{"formula": "4H SiC (10-10) with a MgSiN2 (100) overlayer, lattice match 2", "xc": "r²SCAN+rVV10", "work of separation [J/m2]": 2.81, "shortest distance across the interface [angstrom]": 1.74, "interface dipole potential step ΔV [eV]": -0.385}
{"formula": "C8H8HoNO9", "sg": "P-1", "xc": "r²SCAN+rVV10", "V/N [Å³ per atom]": 9.9}
{"formula": "AlCr2Mn3", "sg": "P4/mmm", "case": "at a pressure of 5 GPa", "xc": "DFT (r2SCAN)", "softest optical mode frequency at q = 0 (negative if unstable) [cm-1]": 133.6}
{"formula": "Hf3Ga5", "sg": "Pmmm", "xc": "HSE12", "calculated band-gap energy [eV]": 0.00}
{"formula": "LaOH", "sg": "F-43m", "case": "P substituting for O, 1 in 8", "xc": "PBEsol+SOC", "total spin moment per cell [μ_B]": 0.996, "largest single-site spin moment (m_max) [μ_B]": 0.256, "magnitude of the largest atomic orbital magnetic moment [μ_B]": 0.005}
{"formula": "Al3CuNi2", "sg": "Imma", "xc": "DFT (LDA)", "DOS within ~0.4 eV of EF [states/eV per atom]": 0.390}
{"formula": "Na (100)/BeO (10-10) interface", "xc": "r²SCAN+rVV10 with HSE06 band edges", "remark": "this method failed a lab check: a barrier's change between two metals on one substrate", "Schottky barrier height for electrons [eV]": 3.57, "Schottky barrier height for holes [eV]": 6.02}
{"formula": "Ag3Ca", "sg": "Pmmn", "xc": "DFT (r2SCAN)", "interband contribution to ε2 at 0.5 eV": 76, "interband contribution to ε2 at 0.75 eV": 41, "interband contribution to ε2 at 1 eV": 35, "interband contribution to ε2 at 1.25 eV": 20, "interband contribution to ε2 at 1.5 eV": 13, "interband contribution to ε2 at 2 eV": 5.1}
{"formula": "monoclinic BiVO4 (010)/SiO2 (110) [I-42d] heterojunction", "xc": "r²SCAN+rVV10 with HSE06 band edges", "VBO (BiVO4 − SiO2) [eV]": 1.82, "CBO (BiVO4 − SiO2) [eV]": -2.87}
{"formula": "BaCaSn", "sg": "P6_3mc", "xc": "DFT (r2SCAN)", "energy separation ΔE to the next valence band [eV]": 0.21}
{"formula": "CdPd3", "sg": "P6_3/mmc", "xc": "hybrid DFT (HSE06)", "calculated band-gap energy [eV]": 0.00}
{"formula": "La2Sb3Y", "sg": "C2/m", "xc": "r²SCAN+rVV10", "bulk resistivity times mean free path along the axis where the product is largest [×10⁻¹⁶ Ω m²]": 134}
{"formula": "La4O4SSe2", "sg": "Amm2", "case": "T = 600 K", "xc": "DFT (r2SCAN)", "median free path ℓ of the phonons that carry heat [nm]": 6.0, "median group velocity of heat-carrying phonons [km/s]": 2.2, "median lifetime of heat-carrying phonons [ps]": 3.3}
{"formula": "CuNaO8Re2", "sg": "C2/m", "xc": "DFT (r2SCAN)", "E_hull [meV atom⁻¹]": 78, "atomization energy per atom [eV/atom]": 5.20, "density ρ [g cm⁻³]": 5.35, "ΔHf (incl. SOC) [eV/atom]": -1.620}
{"formula": "CaMg2MnSe4", "sg": "Fmmm", "case": "neutral Mg monovacancy, periodic cell with 32 atoms", "xc": "DFT (r2SCAN)", "total spin moment per cell [μ_B]": 2, "largest single-site spin moment (m_max) [μ_B]": 4.411}
{"formula": "Y2Ni4GeAs3", "sg": "P-4m2", "xc": "DFT (r2SCAN)", "enthalpy of formation [eV/atom]": -0.83}
{"formula": "Fe3Pd2Rh", "sg": "Cmmm", "xc": "DFT (r2SCAN)", "spontaneous magnetization [T]": 1.61, "electron spin polarisation at εF [%]": -68}
{"formula": "bixbyite In2O3", "sg": "Ia-3", "case": "Mo dopant on an In site paired with an Al dopant on an In site", "xc": "hybrid DFT (HSE06)", "remark": "shallow levels aren't counted", "maximum stable defect charge q [e]": 3, "lowest stable charge state [e]": 1}
{"formula": "DyRbS2", "sg": "R-3m", "xc": "r²SCAN+rVV10 and r²SCAN", "electron polaron coupling constant α": 1.96, "polaron binding energy E_pol (electron) [meV]": 69, "electron-polaron mass m_pol [m₀]": 0.80, "Fröhlich polaron coupling constant for holes": 2.34, "hole-polaron binding energy Eb [meV]": 83, "polaron effective mass mp* (holes) [m₀]": 1.3}
{"formula": "monoclinic HfO2", "sg": "P2_1/c", "case": "Zr dopant on a Hf site paired with an Al dopant on a Hf site", "xc": "hybrid DFT (HSE06)", "remark": "the host may rearrange around Al_Hf–Zr_Hf(+1); the host may rearrange around Al_Hf(+1)", "complex binding energy (Fermi level at the host's own trapped hole's level, > 0 is attractive) [eV]": 0.02}
{"formula": "As4Cu3La2Pt", "sg": "P-4m2", "xc": "DFT (r2SCAN)", "real dielectric function ε1(633 nm)": 3.9, "absorptive part ε2 of the complex permittivity for 633 nm light": 21}
{"formula": "kyawthuite (BiO4Sb)", "sg": "C2/c", "case": "T = 300 K", "xc": "DFT (r2SCAN)", "frequency ω at which the normalized cumulative κL reaches 50% [cm-1]": 54, "frequency ω at which the normalized cumulative κL reaches 90% [cm-1]": 212}
{"formula": "Al7Au4Y3", "sg": "C2/m", "xc": "DFT (r2SCAN)", "bulk resistivity times mean free path along the axis where the product is largest [×10⁻¹⁶ Ω m²]": 44.4}
{"formula": "BrCa2H2IO2", "sg": "Cm", "xc": "DFT (r2SCAN)", "conduction-band effective mass 12° off the bc-plane normal [m₀]": 0.36, "effective mass of electrons along the crystallographic b axis [m₀]": 0.37, "electron effective mass at 12° from the c axis [m₀]": 0.38}